Computed values

| Compound | Space group | System | Theory | Remark | Result |
|---|---|---|---|---|---|
| Ga4LaNaS8 | Fddd | V_Ga, 32h position, fractional coordinates 0.09, 0.3, 0.25 | r²SCAN with HSE06 band edges | further charges may be stable | transition level above valence band (+3/+1) 0.55 eV; transition level below conduction band (+3/+1) 2.67 eV; transition level above valence band (+1/-1) 1.62 eV; transition level below conduction band (+1/-1) 1.60 eV; transition level above valence band (-1/-3) 2.02 eV; transition level below conduction band (-1/-3) 1.20 eV |
| TiSnO4 | Cmmm | neutral O vacancy | r²SCAN with the RPA's correction | - | energy of a vacancy of the most electronegative element with the RPA's correction 4.50 eV |